DFT results

GaIrSe3 (space group Pnma)
functional: r2SCAN + spin-orbit coupling
valence-band spin splitting: 0.00 meV
valence-band spin-splitting constant: 0.00 eV Å
spin splitting Δ_CB: 0.00 meV
coefficient α of the linear-in-k spin splitting in the conduction band: 0.00 eV Å

Sr4BiAsO (space group I4mm)
functional: r2SCAN + spin-orbit coupling
valence-band spin splitting: 0.00 meV
spin splitting Δ_CB: 0.00 meV

K3Sr2Cl7 (space group I4/mmm)
functional: r2SCAN + spin-orbit coupling
valence-band spin splitting: 0.00 meV
valence-band spin-splitting constant: 0.00 eV Å
spin splitting Δ_CB: 0.00 meV
coefficient α of the linear-in-k spin splitting in the conduction band: 0.00 eV Å

KNa5H6 (space group C2/m)
functional: r2SCAN + spin-orbit coupling
valence-band spin splitting: 0.00 meV
valence-band spin-splitting constant: 0.00 eV Å
spin splitting Δ_CB: 0.00 meV
coefficient α of the linear-in-k spin splitting in the conduction band: 0.00 eV Å

Cu2CdCl4 (space group P-42m)
functional: r2SCAN + spin-orbit coupling
valence-band spin splitting: 9 meV
valence-band spin-splitting constant: 0.13 eV Å
spin splitting Δ_CB: 0.00 meV

C8H16O5Sn (space group C2/c)
functional: r2SCAN + spin-orbit coupling
valence-band spin splitting: 0.00 meV
valence-band spin-splitting constant: 0.00 eV Å
spin splitting Δ_CB: 0.00 meV
coefficient α of the linear-in-k spin splitting in the conduction band: 0.00 eV Å

Cs4Cd2PbSn (space group Amm2)
functional: r2SCAN + spin-orbit coupling
valence-band spin splitting: 14 meV
valence-band spin-splitting constant: 0.34 eV Å
spin splitting Δ_CB: 15 meV
coefficient α of the linear-in-k spin splitting in the conduction band: 0.34 eV Å

Ba4AsSe2I (space group P2/m)
functional: r2SCAN + spin-orbit coupling
valence-band spin splitting: 0.00 meV
valence-band spin-splitting constant: 0.00 eV Å
spin splitting Δ_CB: 0.00 meV
coefficient α of the linear-in-k spin splitting in the conduction band: 0.00 eV Å

Ba3SbBO3 (space group P63/mmc)
functional: r2SCAN + spin-orbit coupling
valence-band spin splitting: 0.00 meV
valence-band spin-splitting constant: 0.00 eV Å
spin splitting Δ_CB: 0.00 meV
coefficient α of the linear-in-k spin splitting in the conduction band: 0.00 eV Å

Fr2HgCl4 (space group I4/mmm)
functional: r2SCAN + spin-orbit coupling
valence-band spin splitting: 0.00 meV
valence-band spin-splitting constant: 0.00 eV Å
spin splitting Δ_CB: 0.00 meV
coefficient α of the linear-in-k spin splitting in the conduction band: 0.00 eV Å

In3AlO6 (space group R-3)
functional: r2SCAN + spin-orbit coupling
valence-band spin splitting: 0.00 meV
valence-band spin-splitting constant: 0.00 eV Å
spin splitting Δ_CB: 0.00 meV
coefficient α of the linear-in-k spin splitting in the conduction band: 0.00 eV Å

KZnAsSe3 (space group P21/m)
functional: r2SCAN + spin-orbit coupling
valence-band spin splitting: 0.00 meV
valence-band spin-splitting constant: 0.00 eV Å
spin splitting Δ_CB: 0.00 meV
coefficient α of the linear-in-k spin splitting in the conduction band: 0.00 eV Å

RbLiCrO4 (space group P31c)
functional: r2SCAN + spin-orbit coupling
valence-band spin splitting: 0.00 meV
spin splitting Δ_CB: 0.00 meV

CsGaCl3 (space group P-1)
functional: r2SCAN + spin-orbit coupling
valence-band spin splitting: 0.00 meV
valence-band spin-splitting constant: 0.00 eV Å
spin splitting Δ_CB: 0.00 meV
coefficient α of the linear-in-k spin splitting in the conduction band: 0.00 eV Å

Na2Ti4O9 (space group C2/m)
functional: r2SCAN + spin-orbit coupling
valence-band spin splitting: 0.00 meV
valence-band spin-splitting constant: 0.00 eV Å
spin splitting Δ_CB: 0.00 meV
coefficient α of the linear-in-k spin splitting in the conduction band: 0.00 eV Å

C30H24N6 (space group P-1)
functional: r2SCAN + spin-orbit coupling
valence-band spin splitting: 0.00 meV
valence-band spin-splitting constant: 0.00 eV Å
spin splitting Δ_CB: 0.00 meV
coefficient α of the linear-in-k spin splitting in the conduction band: 0.00 eV Å

In2Ga4O9 (space group P-3c1)
functional: r2SCAN + spin-orbit coupling
valence-band spin splitting: 0.00 meV
valence-band spin-splitting constant: 0.00 eV Å
spin splitting Δ_CB: 0.00 meV
coefficient α of the linear-in-k spin splitting in the conduction band: 0.00 eV Å

K2LiPSe4 (space group Fddd)
functional: r2SCAN + spin-orbit coupling
valence-band spin splitting: 0.00 meV
valence-band spin-splitting constant: 0.00 eV Å
spin splitting Δ_CB: 0.00 meV
coefficient α of the linear-in-k spin splitting in the conduction band: 0.00 eV Å

MgS2O7 (space group P-1)
functional: r2SCAN + spin-orbit coupling
valence-band spin splitting: 0.00 meV
valence-band spin-splitting constant: 0.00 eV Å
spin splitting Δ_CB: 0.00 meV
coefficient α of the linear-in-k spin splitting in the conduction band: 0.00 eV Å

KSnF3 (space group P-1)
functional: r2SCAN + spin-orbit coupling
valence-band spin splitting: 0.00 meV
valence-band spin-splitting constant: 0.00 eV Å
spin splitting Δ_CB: 0.00 meV
coefficient α of the linear-in-k spin splitting in the conduction band: 0.00 eV Å

BaPaPO2 (space group P4mm)
functional: r2SCAN + spin-orbit coupling
valence-band spin splitting: 0.00 meV
valence-band spin-splitting constant: 0.07 eV Å
spin splitting Δ_CB: 150 meV

Na3GaAs2 (space group Ibam)
functional: r2SCAN + spin-orbit coupling
valence-band spin splitting: 0.00 meV
valence-band spin-splitting constant: 0.00 eV Å
spin splitting Δ_CB: 0.00 meV
coefficient α of the linear-in-k spin splitting in the conduction band: 0.00 eV Å

Cs2CaPuO6 (space group Fm-3m)
functional: r2SCAN + spin-orbit coupling
valence-band spin splitting: 0.00 meV
valence-band spin-splitting constant: 0.00 eV Å
spin splitting Δ_CB: 0.00 meV
coefficient α of the linear-in-k spin splitting in the conduction band: 0.00 eV Å

C10H8Br2CdCl2N2 (space group P21/c)
functional: r2SCAN + spin-orbit coupling
valence-band spin splitting: 0.00 meV
valence-band spin-splitting constant: 0.00 eV Å
spin splitting Δ_CB: 0.00 meV
coefficient α of the linear-in-k spin splitting in the conduction band: 0.00 eV Å